Simulation summary

compound; symmetry; functional; result
Al2 Nb1; P2/m, monoclinic; MACE-MPA-0 (machine-learned potential); unit cell volume (6 atoms) 96.70 Å³
ordered In0.6Al0.4As; I-4m2, tetragonal; hybrid DFT (HSE06); unit cell volume (20 atoms) 522.5 Å³
NiPtAu2Ag4; Pm; DFT (r2SCAN); "unit cell volume (Z = 1) 129.6 Å³; volume per atom 16.20 Å³"
C1 O1 Sc6 Zn2; Fm-3m, cubic; AM05; "unit cell volume 676.1 Å³; number of atoms in the cell 40"
α-lithium iridate; -; DFT (PBE); unit cell volume (Z = 4) 222.0 Å³
O2 P2 Te1; I4/mmm, tetragonal; SCAN+rVV10; "unit cell volume 138.5 Å³; number of formula units Z 2"
Br1 F4 Ge4 I3; Cm, monoclinic; rVV10; "unit cell volume 597.5 Å³; number of formula units Z 2"
Sc4 Se3 Tl1; R-3m, rhombohedral; DFT (r2SCAN); "unit cell volume (hexagonal axes) 516.2 Å³; number of atoms in the cell 24"
TiNbN2; Pmm2; r²SCAN+SOC; unit cell volume (Z = 1) 41.18 Å³
Na3P; Pm-3m; revTPSS; "unit cell volume 167.6 Å³; number of formula units Z 1"
rock-salt lead telluride; -; DFT (PBE); "unit cell volume 283.4 Å³; number of atoms in the cell 8; volume per atom 35.43 Å³"
N4 Ru1 Ti2 Zr1; P-6m2, hexagonal; OFR2; "unit cell volume 83.14 Å³; number of formula units Z 1"